DFT results

hexagonal InCuCa (P6̄2m) was studied in r2SCAN, where its volume per atom equals 22 Å³/atom.